Computed values

Task: estimate the PBEsol result for TiPtGe2 in #26.
Answer: conventional cell volume (8 atoms) 130.5 Å³ and volume per atom 16.31 Å³

Q: What does r2SCAN give for Mn4Si in #166?
A: The conventional cell volume (hexagonal axes, 15 atoms) is 201.8 Å³.

Task: estimate the r2SCAN result for Fe7Ni3 in #123.
Answer: conventional cell volume 114.7 Å³ and number of formula units Z 1

Q: What does PBEsol give for CoPdSbAs in #25?
A: The conventional cell volume is 133.3 Å³ and the number of atoms in the cell is 8.

Q: What does r2SCAN give for Hg2PdNpO6 in #12?
A: The conventional cell volume (20 atoms) is 277.6 Å³.

Task: estimate the HSE06 result for CsRbK2Au2P2 in #6.
Answer: conventional cell volume 250.6 Å³, number of formula units Z 1 and volume per atom 31.32 Å³

Q: What does HSE06 give for Fr2SbAs2 in #12?
A: The conventional cell volume (20 atoms) is 924.8 Å³ and the volume per atom is 46.24 Å³.

Q: What does r2SCAN give for Zr3NiPt2Zn2Al in #38?
A: The conventional cell volume is 303.7 Å³ and the number of formula units Z is 2.

Task: estimate the HSE06 result for Li2ZnSiS4 in #121.
Answer: conventional cell volume (Z = 2) 307.0 Å³ and volume per atom 19.19 Å³

Q: What does PBEsol give for Li2PtP in P63/mmc?
A: The conventional cell volume is 113.4 Å³, the number of atoms in the cell is 8 and the volume per atom is 14.18 Å³.

Q: What does PBEsol give for Pb2TeS in #166?
A: The conventional cell volume (hexagonal axes) is 349.9 Å³ and the number of formula units Z is 3.

Task: estimate the HSEsol result for Cu2GeN2 in #122.
Answer: conventional cell volume 205.8 Å³ and number of formula units Z 4

Task: estimate the r2SCAN result for CaVO2H in #123 (remark: not the ground state; doubtful).
Answer: conventional cell volume (Z = 1) 50.80 Å³

Task: estimate the r²SCAN+rVV10 result for NaAlSnS4 in I-4.
Answer: conventional cell volume (Z = 2) 351.7 Å³ and volume per atom 25.12 Å³

Task: estimate the HSE06 result for BaZrO3 in I4/mcm.
Answer: conventional cell volume 294.8 Å³ and number of formula units Z 4

Task: estimate the AM05 result for ordered HgS0.25Se0.75 in #156.
Answer: conventional cell volume (8 atoms) 230.2 Å³ and volume per atom 28.78 Å³

Task: estimate the r2SCAN result for Al2CrS4 in I222.
Answer: conventional cell volume (Z = 2) 301.6 Å³

Task: estimate the PBE result for δ-Pd2Al3 in P-3m1.
Answer: conventional cell volume 82.19 Å³ and number of atoms in the cell 5

Task: estimate the PET-OMAD-S (machine-learned potential) result for fcc Rh.
Answer: conventional cell volume (4 atoms) 53.91 Å³ and volume per atom 13.48 Å³

Q: What does AM05 give for BaPt2Zn2 in #139?
A: The conventional cell volume (Z = 2) is 204.0 Å³.

Task: estimate the r2SCAN result for SrAuO2 in #12.
Answer: conventional cell volume 253.1 Å³ and number of atoms in the cell 16

Task: estimate the PBE result for Ag3VS4 in #215.
Answer: conventional cell volume (Z = 1) 218.2 Å³ and volume per atom 27.28 Å³

Q: What does r2SCAN give for BeHgSi2As4 in #82?
A: The conventional cell volume (16 atoms) is 341.8 Å³.

Task: estimate the r2SCAN result for AcInO3 in #185.
Answer: conventional cell volume 503.7 Å³, number of formula units Z 6 and volume per atom 16.79 Å³

Task: estimate the r2SCAN result for Sr7LaTa6V2O24 in #155.
Answer: conventional cell volume (hexagonal axes) 1544 Å³, number of atoms in the cell 120 and volume per atom 12.87 Å³

Task: estimate the PET-OMat-S (machine-learned potential) result for RuAl in #141.
Answer: conventional cell volume 112.2 Å³ and number of atoms in the cell 8

Q: What does SevenNet-0 (machine-learned potential) give for Pd3Au8 in #12?
A: The conventional cell volume (Z = 2) is 382.3 Å³.

Task: estimate the PET-MAD-S 1.6 (machine-learned potential) result for Al3PAs2 in #119.
Answer: conventional cell volume (Z = 2) 265.3 Å³ and volume per atom 22.10 Å³

Q: What does PBEsol+D3 give for Cs3SO4Br in #215?
A: The conventional cell volume is 259.9 Å³, the number of formula units Z is 1 and the volume per atom is 28.88 Å³.

Q: What does optB86b-vdW give for GdTe3 in Cmcm?
A: The conventional cell volume (Z = 4) is 482.4 Å³.

Task: estimate the r²SCAN+rVV10 result for KSrTiRuO6 in #216.
Answer: conventional cell volume (40 atoms) 470.4 Å³ and volume per atom 11.76 Å³

Task: estimate the PBEsol+D3 result for Cd2Hg2Se3Te in #160.
Answer: conventional cell volume (hexagonal axes) 686.0 Å³, number of formula units Z 3 and volume per atom 28.58 Å³